crystal; symmetry; method; result
ZrGe7O16; Immm, #71; hybrid DFT (HSE06); "unit-cell volume 467.5 Å³; number of atoms in the cell 48; volume per atom 9.740 Å³"
CHPO; Pmn2_1, #31; DFT (r2SCAN); unit-cell volume (8 atoms) 73.68 Å³